Calculated properties

Crystal & Space group & Functional & Imaginary part of the interband dielectric function at 3 eV & Imaginary part of the interband dielectric function at 5 eV \\
\hline
Al2MgLa3O9 & P-3m1 & DFT-r2SCAN & 0.04 & 1.1 \\
Pt2CaBaAs2 & P-3m1 & DFT-r2SCAN & 6.0 & 6.7 \\